Sc2Ti intermetallic (C2/m); r²SCAN; volume of the unit cell (Z = 4) 268.2 Å³; volume per atom 22.35 Å³
Ca2AuAl7 (P-4m2); SCAN; volume of the conventional unit cell 201.9 Å³; number of formula units Z 1
Ba2ZnAsP (Ima2); r²SCAN; conventional cell volume (20 atoms) 594.5 Å³; volume per atom 29.73 Å³
GeSi5 (Imm2); GFN1-xTB (tight binding); volume of the conventional unit cell 268.5 Å³; number of atoms in the cell 12
TaFeRh2 intermetallic (P4/mmm); r²SCAN; volume of the unit cell (Z = 1) 56.84 Å³
ErYAgCd (F-43m); PBEsol; unit cell volume (Z = 4) 384.7 Å³
actinium scandium selenide (AcScSe2) (R3m); r²SCAN; unit cell volume (hexagonal axes) 311.8 Å³; number of formula units Z 3
calcium silver magnesium oxide (CaAg4MgO4) (P-1); r²SCAN; unit-cell volume 309.0 Å³; number of atoms in the cell 20